formula; space group; case; theory; volume per atom [A^3/atom]
BeHg3SeTe3; R3m, no. 160; -; r2SCAN meta-GGA; 30.7
AuZrPO5; C2/c, no. 15; -; MACE-MPA-0 (machine-learned potential); 14.4
CdFe2PaO6; P1, no. 1; -; r2SCAN+U; 12.4
UFe2Si2; I4/mmm, no. 139; spin-paired calculation; r2SCAN meta-GGA; 14.2
ordered CdSe0.6Te0.4; Imm2, no. 44; -; DFT (PBEsol); 30.4
Mg3MnScN4; P2/m, no. 10; -; r2SCAN meta-GGA; 11.9
InSbS4; P2/m, no. 10; -; r2SCAN+rVV10; 23.0
Hf2In5; P4/mbm, no. 127; -; r2SCAN meta-GGA; 23.2
Pr2Zr2O5S2; I4/mmm, no. 139; under 7.5 GPa; DFT (PBEsol); 16.2
AgPt2Se3; P-3m1, no. 164; -; HSE06 hybrid DFT; 21.1
Zr5Se8; R-3m, no. 166; -; MACE-MPA-0 (machine-learned potential); 24.1
C10H8Br4Cu2S8; P2_1/c, no. 14; -; r2SCAN+rVV10; 15.6
YMoAlC; P21/m; -; r2SCAN meta-GGA; 16.4
BaSc2Ni9; R-3m, no. 166; -; r2SCAN meta-GGA; 13.9
InGaPSb; P3m1, no. 156; -; SCAN; 26.9
K4Na2AsP; P-6m2, no. 187; -; SevenNet-l3i5 (machine-learned potential); 32.1